{"compound": "Ba5SrO6", "space_group": "C2/m", "system": "Li on Sr's site, in the growth that favours it most", "method": "r2SCAN with HSE06 band edges", "formation energy with the Fermi level at midgap [eV]": 0.64}
{"compound": "Sr2O(CN2)", "space_group": "R-3m, rhombohedral", "system": "La at the Sr position (La_Sr), at the defect's most favorable μ limit", "method": "r2SCAN with HSE06 band edges", "remark": "further charges may be stable", "formation energy with the Fermi level at midgap [eV]": -0.33}
{"compound": "C18H6F6N2O4", "space_group": "P21/c", "system": "Cl on F's site, site 4e at 0.33 0.02 0.72, in equilibrium with the phases into which the crystal would decompose", "method": "r2SCAN+rVV10 with HSE06 band edges", "formation energy with the Fermi level at midgap [eV]": 0.85}
{"compound": "La3GaO6", "space_group": "Cmc2_1, orthorhombic", "system": "N at the O position (N_O), 4a site, fractional coordinates 0, 0.45, 0.7, growth limit where the defect forms most readily", "method": "r2SCAN with HSE06 band edges", "formation energy with the Fermi level at midgap [eV]": 1.86}